First-principles data

| crystal | method | remark | film's through-thickness static dielectric constant κ |
|---|---|---|---|
| LaOF(001) (P4/nmm)/Au(100) (Fm3̄m) | r2SCAN+rVV10 | this method missed its lab check | 10.7 |